formula	experiment	functional	result
Hf$_2$CS MAX phase	-	r²SCAN	formation energy -1.5 eV/atom
spinel Ga$_2$CdO$_4$	density 6.62 g/cm³ (spinel, X-ray density)	r2SCAN+rVV10	density 6.62 g/cm³; energy above competing phases -9 meV/atom; cohesive energy 4.60 eV/atom